DFT results

Compound & Space group & Method & Result \\
\hline
Rb$_4$HCl$_3$ & No. 123 & DFT-PBEsol & unit cell volume 267.6 Å³; number of formula units Z 1 \\
L12 TiRh$_3$ & - & PW91 & cell volume V (4 atoms) 57.17 Å³; volume per atom 14.29 Å³ \\
V$_2$Fe$_3$Ni$_3$ & No. 47 & DFT (r2SCAN) & volume of the conventional unit cell 91.60 Å³; number of formula units Z 1 \\
LiHfRhPb & No. 216 & PET-MAD-S 1.6 (machine-learned potential) & volume of the conventional unit cell 275.3 Å³; number of atoms in the cell 16; volume per atom 17.21 Å³ \\
InSn$_2$Cl$_5$ & No. 12 & r²SCAN+rVV10 & unit-cell volume 458.1 Å³; number of atoms in the cell 16 \\
pyrochlore Y$_2$V$_2$O$_7$ & - & DFT (r2SCAN) & unit cell volume 1000 Å³; number of atoms in the cell 88 \\
MgZn$_3$O$_4$ & No. 156 & DFT-PBEsol & volume of the unit cell 189.8 Å³; number of atoms in the cell 16; volume per atom 11.86 Å³ \\
CuCdInO$_3$ & No. 156 & DFT-PBEsol & volume of the unit cell 72.41 Å³; number of formula units Z 1 \\